Cs2BaSn2Te4 (space group C2/m), neutral Te vacancy (7-fold site), 27-atom cell | sX-LDA | computed max. energy gap near E_F 0.867 eV | computed occupied-unoccupied gap 0.867 eV